Calculations on Ca2SbSe in C2/m, No. 12 with r2SCAN+rVV10 yield an energy above hull of 109 meV/atom, a cohesive energy of 4.09 eV/atom, a states at Fermi level of 0.29 per eV per atom, an unenhanced Sommerfeld coefficient of 2.72 mJ/(mol K²), a density of 4.10 g/cm³ and a formation energy with spin-orbit coupling of -1.606 eV/atom. With r2SCAN, we obtain for Na2K4TeO6 in P2_1/c, No. 14 an isochoric heat capacity (50 K) of 61 J/(mol K), an isochoric heat capacity (100 K) of 142 J/(mol K), an isochoric heat capacity (200 K) of 233 J/(mol K), an isochoric heat capacity (298 K) of 273 J/(mol K), an isochoric heat capacity (600 K) of 309 J/(mol K) and an isochoric heat capacity (1000 K) of 318 J/(mol K). With r2SCAN, we obtain for Cu4MnSc5 in P4/mmm, No. 123 an energy above hull of 24 meV/atom, a cohesive energy of 4.11 eV/atom, a states at Fermi level of 0.62 per eV per atom, an unenhanced Sommerfeld coefficient of 14.6 mJ/(mol K²) and a density of 5.08 g/cm³. Calculations on IrMnBi2O8 in Cmmm, No. 65 with r2SCAN+U yield an energy above hull of 124 meV/atom, a states at Fermi level of 0.23 per eV per atom, an unenhanced Sommerfeld coefficient of 6.6 mJ/(mol K²), a density of 8.64 g/cm³ and a formation energy with spin-orbit coupling of -1.142 eV/atom. Calculations on Ni2CoFe6Y3 in R-3m, No. 166 with r2SCAN yield an energy above hull of 91 meV/atom, a cohesive energy of 4.62 eV/atom, a states at Fermi level of 0.57 per eV per atom, an unenhanced Sommerfeld coefficient of 16.0 mJ/(mol K²) and a density of 6.99 g/cm³. Calculations on Y2MnIr4Ge3 in P-4m2 with r2SCAN yield an energy above hull of 39 meV/atom, a cohesive energy of 5.98 eV/atom, a states at Fermi level of 0.48 per eV per atom, an unenhanced Sommerfeld coefficient of 11.3 mJ/(mol K²), a density of 11.46 g/cm³ and a formation energy with spin-orbit coupling of -0.808 eV/atom. Calculations on GaNiRuZr in F-43m, No. 216 with PBEsol+DMFT yield an electronic heat capacity coefficient γ of 8.808 mJ/(mol K²). Calculations on GaAu7Ag4 in P-1, No. 2 with r2SCAN yield an energy above hull of 73 meV/atom, a cohesive energy of 3.21 eV/atom, a states at Fermi level of 0.24 per eV per atom, an unenhanced Sommerfeld coefficient of 7.0 mJ/(mol K²), a density of 14.07 g/cm³ and a formation energy with spin-orbit coupling of -0.025 eV/atom. With PBEsol+DMFT, we obtain for CoLaSi in I4_1md, No. 109 an electronic heat capacity coefficient γ of 6.591 mJ/(mol K²). Calculations on SnZrCrO6 in P4_2nm, No. 102 with r2SCAN+U yield a vibrational entropy (50 K) of 7.2 J/(mol K), a vibrational entropy (100 K) of 32.4 J/(mol K), a vibrational entropy (200 K) of 99.0 J/(mol K), a vibrational entropy (298 K) of 158.4 J/(mol K), a vibrational entropy (600 K) of 292.5 J/(mol K) and a vibrational entropy (1000 K) of 401.4 J/(mol K). Calculations on Sc2P3N7 in P-42_1m, No. 113 with r2SCAN yield an isochoric heat capacity (50 K) of 12 J/(mol K), an isochoric heat capacity (100 K) of 50 J/(mol K), an isochoric heat capacity (200 K) of 125 J/(mol K), an isochoric heat capacity (298 K) of 176 J/(mol K), an isochoric heat capacity (600 K) of 251 J/(mol K) and an isochoric heat capacity (1000 K) of 280 J/(mol K). With r2SCAN, we obtain for MgS (magnesium monosulfide) in R3m, No. 160 an isochoric heat capacity (50 K) of 8.2 J/(mol K), an isochoric heat capacity (100 K) of 21.2 J/(mol K), an isochoric heat capacity (200 K) of 37.6 J/(mol K), an isochoric heat capacity (298 K) of 43.6 J/(mol K), an isochoric heat capacity (600 K) of 48.2 J/(mol K) and an isochoric heat capacity (1000 K) of 49.2 J/(mol K). Experiment gives MgS (Fm-3m) a heat capacity of 45.6 J/(mol K) (298 K). Calculations on the (0001) surface of Ni2Se3 in R-3c (10.4 Å film) with PBEsol+DMFT yield an electronic heat capacity coefficient γ of 11.965 mJ/(mol K²). With r2SCAN, we obtain for RhZr5Sb3 in P6_3/mcm, No. 193 an energy above hull of 47 meV/atom, a cohesive energy of 5.44 eV/atom, a states at Fermi level of 0.87 per eV per atom, an unenhanced Sommerfeld coefficient of 18.45 mJ/(mol K²), a density of 8.05 g/cm³ and a formation energy with spin-orbit coupling of -0.827 eV/atom. With r2SCAN, we obtain for Pt7Mg12Sr2 in P-6, No. 174 an energy above hull of 0.0 meV/atom, a cohesive energy of 3.80 eV/atom, a states at Fermi level of 0.33 per eV per atom, an unenhanced Sommerfeld coefficient of 16.6 mJ/(mol K²), a density of 7.24 g/cm³ and a formation energy with spin-orbit coupling of -0.725 eV/atom. Calculations on CuCdCr4S8 in F-43m with r2SCAN yield an energy above hull of 24 meV/atom, a cohesive energy of 3.97 eV/atom, a states at Fermi level of 0.41 per eV per atom, an unenhanced Sommerfeld coefficient of 13.3 mJ/(mol K²) and a density of 4.16 g/cm³. With r2SCAN, harmonic, at constant volume, we obtain for ordered Hf2.5Zr0.5C2 in C2/m, No. 12 a harmonic heat capacity at 298 K by r2SCAN of 100.0 J/(mol K). Calculations on FeTi10As5 in I422, No. 97 with r2SCAN yield an energy above hull of 36 meV/atom, a cohesive energy of 4.97 eV/atom, a states at Fermi level of 0.65 per eV per atom, an unenhanced Sommerfeld coefficient of 24.5 mJ/(mol K²) and a density of 6.12 g/cm³. Calculations on SnLa5 in Cmmm, No. 65 with r2SCAN yield an energy above hull of 44 meV/atom, a cohesive energy of 4.15 eV/atom, a states at Fermi level of 1.22 per eV per atom, an unenhanced Sommerfeld coefficient of 17.22 mJ/(mol K²), a density of 6.60 g/cm³ and a formation energy with spin-orbit coupling of -0.326 eV/atom. Calculations on amorphous Hf75Sr25 oxide with r2SCAN+rVV10 (remark: a learned potential made the glass) yield a vibrational entropy at 300 K of 2.65 k_B per atom and a zero-point energy of 63.1 meV/atom. With PBEsol+DMFT, we obtain for BaMg2LaCo in P4/mmm an electronic heat capacity coefficient γ of 8.880 mJ/(mol K²). Calculations on Sn2Ba3S7 in P2_1/c, No. 14 with r2SCAN+rVV10 yield an isochoric heat capacity (50 K) of 112 J/(mol K), an isochoric heat capacity (100 K) of 193 J/(mol K), an isochoric heat capacity (200 K) of 258 J/(mol K), an isochoric heat capacity (298 K) of 278 J/(mol K), an isochoric heat capacity (600 K) of 294 J/(mol K) and an isochoric heat capacity (1000 K) of 298 J/(mol K). With r2SCAN, we obtain for Zn2PtCr in Fm-3m, No. 225 an energy above hull of 0.0 meV/atom, a cohesive energy of 3.42 eV/atom, a states at Fermi level of 0.22 per eV per atom, an unenhanced Sommerfeld coefficient of 2.04 mJ/(mol K²), a density of 11.1 g/cm³ and a formation energy with spin-orbit coupling of -0.378 eV/atom. Calculations on Cu3MnP4O16 in Pm, No. 6 with r2SCAN+U yield an energy above hull of 70 meV/atom, a states at Fermi level of 0.07 per eV per atom, an unenhanced Sommerfeld coefficient of 3.8 mJ/(mol K²) and a density of 3.44 g/cm³. Calculations on SnMo3Se6Te2 in P3m1 (at 4.5 GPa) with PBEsol+DMFT yield an electronic heat capacity coefficient γ of 20.12 mJ/(mol K²). Calculations on TmCoIn5 in P4/mmm with r2SCAN yield a vibrational entropy (50 K) of 42.0 J/(mol K), a vibrational entropy (100 K) of 119.0 J/(mol K), a vibrational entropy (200 K) of 224.7 J/(mol K), a vibrational entropy (298 K) of 291.2 J/(mol K), a vibrational entropy (600 K) of 411.6 J/(mol K) and a vibrational entropy (1000 K) of 499.8 J/(mol K). Calculations on ZnCd5O6 in C2/m, No. 12 with r2SCAN yield an isochoric heat capacity (50 K) of 65 J/(mol K), an isochoric heat capacity (100 K) of 149 J/(mol K), an isochoric heat capacity (200 K) of 233 J/(mol K), an isochoric heat capacity (298 K) of 265 J/(mol K), an isochoric heat capacity (600 K) of 289 J/(mol K) and an isochoric heat capacity (1000 K) of 295 J/(mol K). With PBEsol, we obtain for MgSnN2 (magnesium tin nitride) in P3m1, No. 156 a lowest optical phonon at the zone centre (negative if imaginary) of 126.6 cm⁻¹, a mean linear thermal expansion coefficient at 300 K of 4.705 10⁻⁶/K, a thermal expansion coefficient across the c axis at 300 K of 4.636 10⁻⁶/K, a thermal expansion coefficient along the c axis at 300 K of 4.844 10⁻⁶/K, a mean Grüneisen parameter at 300 K of 0.780 and a heat capacity at constant pressure at 300 K of 74.84 J/(mol K). With r2SCAN+rVV10, we obtain for Fe3H8P2O8 in P-1, No. 2 an energy above hull of 85 meV/atom, a cohesive energy of 4.22 eV/atom, a states at Fermi level of 0.16 per eV per atom, an unenhanced Sommerfeld coefficient of 7.8 mJ/(mol K²) and a density of 3.25 g/cm³. Calculations on ordered MgGa2.5Al0.5 in Pbam, No. 55 with r2SCAN yield an energy above hull of 84 meV/atom, a cohesive energy of 2.69 eV/atom, a states at Fermi level of 0.33 per eV per atom, an unenhanced Sommerfeld coefficient of 3.08 mJ/(mol K²) and a density of 4.99 g/cm³. Calculations on AuHgTlTe2 in P2/c, No. 13 with r2SCAN+rVV10 yield an energy above hull of 55 meV/atom, a cohesive energy of 2.53 eV/atom, a states at Fermi level of 0.03 per eV per atom, an unenhanced Sommerfeld coefficient of 0.30 mJ/(mol K²), a density of 9.06 g/cm³ and a formation energy with spin-orbit coupling of -0.118 eV/atom. Calculations on ordered Sr0.25Ca0.75Si in Pmm2, No. 25 with r2SCAN yield an energy above hull of 10 meV/atom, a cohesive energy of 3.92 eV/atom, a states at Fermi level of 0.35 per eV per atom, an unenhanced Sommerfeld coefficient of 1.66 mJ/(mol K²) and a density of 2.69 g/cm³.